First-principles data

1. zinc-blende GaAs (F-43m): PBE volume of the unit cell 191.9 Å³, number of atoms in the cell 8
2. AgBiP₂Se₆ (R3̄): r2SCAN+rVV10 volume of the unit cell (hexagonal axes) 1540 Å³, number of formula units Z 6
3. MgZnO2 (R3m): revPBE volume of the unit cell (hexagonal axes, 24 atoms) 304.3 Å³
4. iron orthotitanate (Fd3̄m): r2SCAN volume of the unit cell 603.9 Å³, number of formula units Z 8